We ran Meep, on r2SCAN+rVV10 on Ag3TiTe4 [Cmmm] and found that its wire grid polariser extinction ratio (ER) at 365 nm is 23.7 dB and its optical transmittance of the wire grid at a wavelength of 365 nm is 66 %.